a-AsSeS (atomic ratio As:Se:S = 5:51:44) / r2SCAN+rVV10 (remark: a learned potential made the glass) / high-frequency dielectric constant ε_∞ 5.99 / total static dielectric constant 6.98
a-Hf–Al–O–N (36.2 at.% Hf, 2.7 at.% Al, 30.6 at.% O and 30.6 at.% N) / r2SCAN+rVV10 (remark: a learned potential made the glass) / high-frequency dielectric constant ε_∞ 5.98 / total static dielectric constant 25.8
a-Al–Sr–O (24.9 at.% Al, 18.8 at.% Sr and 56.2 at.% O) / r2SCAN+rVV10 (remark: a learned potential made the glass) / high-frequency dielectric constant ε_∞ 2.86 / total static dielectric constant 10.0
a-Si–Al–Hf–O–N (15.7 at.% Si, 12.2 at.% Al, 11.4 at.% Hf, 37 at.% O and 23.7 at.% N) / r2SCAN+rVV10 (remark: a learned potential made the glass) / high-frequency dielectric constant ε_∞ 3.91 / total static dielectric constant 12.1
a-SiNO (atomic ratio Si:N:O = 52:38:10, density 2.454 g/cm³) / r2SCAN+rVV10 (remark: a learned potential made the glass) / high-frequency dielectric constant ε_∞ 6.43 / total static dielectric constant 11.1
a-Al–Hf–Ti–O (24.3 at.% Al, 7.1 at.% Hf, 6 at.% Ti and 62.6 at.% O) / r2SCAN+rVV10 (remark: a learned potential made the glass) / high-frequency dielectric constant ε_∞ 3.57 / total static dielectric constant 13.5
a-Al–Hf–Si–O–N (30.2 at.% Al, 7.8 at.% Hf, 5.2 at.% Si, 28.4 at.% O and 28.4 at.% N) / r2SCAN+rVV10 (remark: a learned potential made the glass) / high-frequency dielectric constant ε_∞ 4.04 / total static dielectric constant 12.7
a-SbS (atomic ratio Sb:S = 44:56) / r2SCAN+rVV10 (remark: a learned potential made the glass) / high-frequency dielectric constant ε_∞ 9.23 / total static dielectric constant 25.4
a-GeSbSe (atomic ratio Ge:Sb:Se = 17:34:49) / r2SCAN+rVV10 (remark: a learned potential made the glass) / high-frequency dielectric constant ε_∞ 13.0 / total static dielectric constant 26.0
a-Si–Ti–Te–O (11.7 at.% Si, 2.3 at.% Ti, 19.3 at.% Te and 66.7 at.% O) / r2SCAN+rVV10 (remark: a learned potential made the glass) / high-frequency dielectric constant ε_∞ 3.66 / total static dielectric constant 14.0
a-Al–B–O–N (34.2 at.% Al, 8.5 at.% B, 43.5 at.% O and 13.7 at.% N) / r2SCAN+rVV10 (remark: a learned potential made the glass) / high-frequency dielectric constant ε_∞ 2.98 / total static dielectric constant 7.76
amorphous Ti75Ta25 oxide / r2SCAN+rVV10 (remark: a learned potential made the glass) / high-frequency dielectric constant ε_∞ 5.20 / total static dielectric constant 27.0
amorphous Hf52Si26La22 oxide / r2SCAN+rVV10 (remark: a learned potential made the glass) / high-frequency dielectric constant ε_∞ 3.79 / total static dielectric constant 17.7
a-AsSeS (atomic ratio As:Se:S = 43:17:40) / r2SCAN+rVV10 (remark: a learned potential made the glass) / high-frequency dielectric constant ε_∞ 7.15 / total static dielectric constant 10.9
amorphous Al81Ta7Hf6La6 oxide / r2SCAN+rVV10 (remark: a learned potential made the glass) / high-frequency dielectric constant ε_∞ 3.17 / total static dielectric constant 12.1
a-SiN:H (55 at.% Si, 8 at.% N and 37 at.% H, density 2.264 g/cm³) / r2SCAN+rVV10 (remark: a learned potential made the glass) / high-frequency dielectric constant ε_∞ 10.9 / total static dielectric constant 13.7